Q: What does r²SCAN+rVV10 shifted to the HSE06 gap give for H6K2PtS6 (P-3)?
A: The ordinary index n_o at 589 nm (E ⊥ c) is 2.17 and the n_c(589 nm) is 2.21.